| Formula | Symmetry | Case | Functional | Result |
|---|---|---|---|---|
| Ti4FeNi | F-43m | - | DFT (r2SCAN) | states at the Fermi level 0.55 per eV per atom |
| SnY2La | Cmcm, no. 63 | Mössbauer hyperfine parameters of 119Sn | DFT (r2SCAN) | isomer shift against CaSnO3 or SnO2 (Sn) 1.79 mm/s; quadrupole splitting (Sn) -0.23 mm/s; field gradient Vzz (Sn) 2.62 ×10²¹ V/m²; field gradient's asymmetry (Sn) 0.61 |